First-principles data

Within r2SCAN+U, Sr2Cu(SeO3)2Cl2 [P21/c] is found to have an electric field gradient (EFG) V_zz at strontium nuclei of -4.59 ×10²¹ V/m², an asymmetry parameter η of the Sr EFG tensor of 0.30, a Sr quadrupolar coupling constant C_Q (absolute value) of 33.9 MHz, a highest nuclear quadrupole resonance frequency of strontium of 5.60 MHz, an electric field gradient (EFG) V_zz at copper nuclei of -18.5 ×10²¹ V/m² and an asymmetry parameter η of the Cu EFG tensor of 0.06.